Computed values

| Crystal | Symmetry | Case | Functional | Result | measured |
|---|---|---|---|---|---|
| CoCuLi2O4 | P2/m, monoclinic | - | harmonic phonons (r2SCAN+U, with PBEsol+U's Born charges) | ratio of the lowest phonon gap's upper edge to its lower (1 if there is no gap) by r2SCAN+U 1; zero-point energy by r2SCAN+U 73.6 meV per atom; vibrational entropy at 298 K by r2SCAN+U 114.4 J/(mol K); harmonic heat capacity at 298 K by r2SCAN+U 147.2 J/(mol K) | - |
| goethite (FeO(OH)) | Pnma | - | harmonic phonons (r2SCAN+U, with PBEsol+U's Born charges) | ratio of the lowest phonon gap's upper edge to its lower (1 if there is no gap) by r2SCAN+U 1.23; zero-point energy by r2SCAN+U 130.1 meV per atom; vibrational entropy at 298 K by r2SCAN+U 53.2 J/(mol K); harmonic heat capacity at 298 K by r2SCAN+U 62.0 J/(mol K) | standard entropy 60.3 J/(mol K) (goethite, 298 K), heat capacity 74.32 J/(mol K) (goethite) |
| VLi2O3 | C2/m, monoclinic | - | harmonic phonons (r2SCAN+U, with PBEsol+U's Born charges) | ratio of the lowest phonon gap's upper edge to its lower (1 if there is no gap) by r2SCAN+U 1; zero-point energy by r2SCAN+U 73.1 meV per atom; vibrational entropy at 298 K by r2SCAN+U 89.4 J/(mol K); harmonic heat capacity at 298 K by r2SCAN+U 110.4 J/(mol K) | - |
| Mn2Li7O6F3 | P-31m, trigonal | - | harmonic phonons (r2SCAN+U, with PBEsol+U's Born charges) | ratio of the lowest phonon gap's upper edge to its lower (1 if there is no gap) by r2SCAN+U 1; zero-point energy by r2SCAN+U 72.5 meV per atom; vibrational entropy at 298 K by r2SCAN+U 263 J/(mol K); harmonic heat capacity at 298 K by r2SCAN+U 333 J/(mol K) | - |
| VAl2BeO6 | Pna21, orthorhombic | - | harmonic phonons (r2SCAN+U, with PBEsol+U's Born charges) | ratio of the lowest phonon gap's upper edge to its lower (1 if there is no gap) by r2SCAN+U 1.02; zero-point energy by r2SCAN+U 93.0 meV per atom; vibrational entropy at 298 K by r2SCAN+U 108 J/(mol K); harmonic heat capacity at 298 K by r2SCAN+U 158 J/(mol K) | - |
| WVBa2O6 | Fm-3m, cubic | element: V | harmonic phonons (r2SCAN+U, with PBE+U's Born charges) | ratio of the lowest phonon gap's upper edge to its lower (1 if there is no gap) by r2SCAN+U 1.19; zero-point energy by r2SCAN+U 59.5 meV per atom; vibrational entropy at 298 K by r2SCAN+U 219 J/(mol K); harmonic heat capacity at 298 K by r2SCAN+U 199 J/(mol K); mean frequency of V's vibrations by r2SCAN+U 262 cm⁻¹; root-mean-square displacement of V along one axis at 298 K by r2SCAN+U 0.058 Å | - |
| CrLi3F6 | R3, rhombohedral | - | harmonic phonons (r2SCAN+U, with PBEsol+U's Born charges) | ratio of the lowest phonon gap's upper edge to its lower (1 if there is no gap) by r2SCAN+U 1; zero-point energy by r2SCAN+U 60.6 meV per atom; vibrational entropy at 298 K by r2SCAN+U 192 J/(mol K); harmonic heat capacity at 298 K by r2SCAN+U 200 J/(mol K) | - |
| V2Cd2O7 | P-31m, trigonal | - | r2SCAN+U, harmonic | ratio of the lowest phonon gap's upper edge to its lower (1 if there is no gap) by r2SCAN+U 1.09; zero-point energy by r2SCAN+U 67.8 meV per atom; vibrational entropy at 298 K by r2SCAN+U 243 J/(mol K) | - |
| Fe2OF3 | Amm2, orthorhombic | - | harmonic phonons (r2SCAN+U, with PBEsol+U's Born charges) | ratio of the lowest phonon gap's upper edge to its lower (1 if there is no gap) by r2SCAN+U 1; zero-point energy by r2SCAN+U 54.9 meV per atom; vibrational entropy at 298 K by r2SCAN+U 132.6 J/(mol K); harmonic heat capacity at 298 K by r2SCAN+U 124.2 J/(mol K) | - |